{"compound": "Ba1 Ca6 Sr5", "space_group": "Immm", "method": "DFT (r2SCAN)", "unit cell volume [Å³]": 1209, "number of formula units Z": 2, "volume per atom [Å³]": 50.39}
{"compound": "LaCu4Ga6", "space_group": "P-6m2", "method": "DFT (r2SCAN)", "conventional cell volume (11 atoms) [Å³]": 176.0}
{"compound": "Br1 Cl3 Li1 Na3", "space_group": "Ima2", "method": "SevenNet-l3i5+D3(BJ) (machine-learned potential)", "unit-cell volume [Å³]": 873.0, "number of formula units Z": 4}
{"compound": "CaLa2C", "space_group": "P-3m1", "method": "DFT (r2SCAN)", "unit cell volume (4 atoms) [Å³]": 127.2}
{"compound": "As4 Ca1 Mg2 Sr3", "space_group": "Cm", "method": "r²SCAN+rVV10", "volume of the unit cell [Å³]": 549.4, "number of atoms in the cell": 20}
{"compound": "Ca1 O5 Ti2", "space_group": "P-1", "method": "DFT (r2SCAN)", "unit-cell volume (16 atoms) [Å³]": 181.8, "volume per atom [Å³]": 11.36}
{"compound": "CoSn8", "space_group": "P-62m", "method": "DFT (PBEsol)", "cell volume (Z = 1) [Å³]": 219.5}
{"compound": "Cd4SeTe3", "space_group": "P3m1", "method": "PET-OMAD-S (machine-learned potential)", "volume of the unit cell [Å³]": 261.5, "number of atoms in the cell": 8}
{"compound": "tin carbide", "space_group": "Cm", "method": "DFT (PBEsol)", "volume of the conventional unit cell (Z = 6) [Å³]": 195.0}
{"compound": "Ge1 N8 Sn5", "space_group": "F-43m", "method": "PET-OMAD-S (machine-learned potential)", "volume of the unit cell [Å³]": 707.6, "number of formula units Z": 4}
{"compound": "Ba1 Ir1 O4", "space_group": "C2/c", "method": "MACE-MPA-0 (machine-learned potential)", "remark": "doubtful: it relaxed to a cell whose proportions differ from the given one's by over 8%", "cell volume V (Z = 4) [Å³]": 429.3}
{"compound": "Hf4Zr3TiO4", "space_group": "Cm", "method": "DFT (PBEsol)", "conventional cell volume [Å³]": 356.9, "number of formula units Z": 2}
{"compound": "C4 Ta1 Ti1 V2", "space_group": "R3m", "method": "DFT (PBEsol)", "unit cell volume (hexagonal axes) [Å³]": 230.3, "number of formula units Z": 3, "volume per atom [Å³]": 9.595}
{"compound": "Mo1 S8 V1 W2", "space_group": "Pmm2", "method": "GFN1-xTB (tight binding)", "remark": "doubtful: it relaxed to a cell whose proportions differ from the given one's by over 8%", "cell volume V (Z = 1) [Å³]": 200.1}
{"compound": "Ag5 Ga1 Y6", "space_group": "Cmmm", "method": "DFT (r2SCAN)", "cell volume (Z = 2) [Å³]": 568.8}
{"compound": "Cs1 F6 Hg1 Li1", "space_group": "P312", "method": "PET-MAD-S 1.6 (machine-learned potential)", "cell volume V [Å³]": 167.5, "number of formula units Z": 1}
{"compound": "LuPtBi", "space_group": "P42/mmc", "method": "DFT (PBEsol)", "conventional cell volume (6 atoms) [Å³]": 147.3}
{"compound": "Ba4 Cu1 Na1 O6", "space_group": "C2/m", "method": "MACE-MPA-0 (machine-learned potential)", "unit cell volume [Å³]": 439.6, "number of formula units Z": 2}
{"compound": "As1 Ca1 Mg1 P1 Sr1", "space_group": "Cmc2_1", "method": "MACE-MPA-0 (machine-learned potential)", "unit cell volume (20 atoms) [Å³]": 516.5, "volume per atom [Å³]": 25.83}
{"compound": "gallium arsenide", "method": "hybrid DFT (HSE06)", "cell volume (Z = 4) [Å³]": 183.5}
{"compound": "cesium silver bismuth chloride double perovskite", "space_group": "Fm-3m", "method": "DFT (PBEsol)", "unit cell volume [Å³]": 1216, "number of formula units Z": 4}
{"compound": "magnesium oxide", "space_group": "R-3m", "method": "DFT (PBE)", "unit-cell volume (hexagonal axes, Z = 24) [Å³]": 463.5}
{"compound": "hexagonal lanthana", "method": "DFT (PBEsol)", "unit cell volume (5 atoms) [Å³]": 79.52}
{"compound": "fcc indium", "method": "r²SCAN+rVV10", "unit cell volume [Å³]": 102.6, "number of atoms in the cell": 4, "volume per atom [Å³]": 25.65}